Simulation summary

## Y2RuCu3Ga4 (P-4m2)
DFT (r2SCAN) results
permittivity at 633 nm (ε1): -7.0
permittivity at 633 nm (ε2): 14